DFT results

Ag$_{3}$AuTeSe (space group Cm)
functional: r²SCAN+D3(BJ)
mean Ag–neighbor distance (6 nearest neighbors): 2.821 angstrom
mean Au–neighbor distance (6 nearest neighbors): 2.779 angstrom